Simulation summary

Within r2SCAN, Pt2CuAl [P4/mbm] (on the lattice of Pt2PdAl) is found to have a density of states within about 0.4 eV of the Fermi energy of 0.364 states/eV per atom.

Within r²SCAN+SOC, Cd substituting for Al in La4AlSn3 [Pmm2] (1 in 4) is found to have a density of states within about 0.4 eV of the Fermi energy of 0.813 states/eV per atom.

Within r²SCAN+SOC, GaAl6P3As4 [P-1] is found to have a density of states within about 0.4 eV of the Fermi energy of 0.328 states/eV per atom.

Mg2Sc3Pd3 [P6_3/mcm] was studied in OFR2, where its density of states within about 0.4 eV of the Fermi energy equals 0.752 states/eV per atom.